orthorhombic Pd2Se3 in #59
functional: r²SCAN+rVV10 shifted to the HSE06 gap
refractive index along the a axis at 589 nm: 4.70
index of refraction for b-polarized light (589 nm): 4.20
n_c(589 nm): 4.28

tetragonal PbAs2F12 in #115
functional: r²SCAN shifted to the HSE06 gap + spin-orbit coupling
ordinary index n_o at 589 nm (E ⊥ c): 1.49
n_c(589 nm): 1.50

Ce2SnAt2 in R-3m
functional: r²SCAN+rVV10 shifted to the HSE06 gap
ordinary index n_o at 589 nm (E ⊥ c): 2.13
n_c(589 nm): 2.92

monoclinic LiTaO3 (lithium tantalate) in #12
functional: r²SCAN shifted to the HSE06 gap
refractive index n for 589 nm light polarised at 19° to the c axis: 1.94
index of refraction for b-polarized light (589 nm): 2.00
RI at 589 nm (vibration direction 20° from a): 2.03
expt.: LiTaO3 (R3c): refractive index 2.18 (single crystal, in the basal plane, ordinary index)

BaSn2F11 in Cmmm
functional: r²SCAN shifted to the HSE06 gap
refractive index along the a axis at 589 nm: 1.37
index of refraction for b-polarized light (589 nm): 1.42
n_c(589 nm): 1.38

LiSr3NbO6 in R-3c
functional: r²SCAN shifted to the HSE06 gap
ordinary index n_o at 589 nm (E ⊥ c): 1.98
n_c(589 nm): 1.99

monoclinic GaAgLiBr5 in #15
functional: r²SCAN+rVV10 shifted to the HSE06 gap
refractive index n for 589 nm light polarised at 16° to the c axis: 1.91
RI at 589 nm (vibration direction 40° from a): 1.95
index of refraction for b-polarized light (589 nm): 1.99

orthorhombic AuCdCsSe2 in #67
functional: r²SCAN+rVV10 shifted to the HSE06 gap
refractive index along the a axis at 589 nm: 2.49
index of refraction for b-polarized light (589 nm): 2.50
n_c(589 nm): 2.54